DFT results

Within DFT (r2SCAN), K$_{2}$B$_{12}$F$_{12}$·2H$_{2}$O (P2$_{1}$/c) is found to have a K-site V$_{zz}$ of -1.11 ×10²¹ V/m², a quadrupole asymmetry parameter for potassium of 0.64, an absolute value of eQV_zz/h at the potassium nucleus of 1.62 MHz, a highest NQR transition frequency for K of 0.864 MHz, an O-site V$_{zz}$ of -15.1 ×10²¹ V/m² and a quadrupole asymmetry parameter for oxygen of 0.80.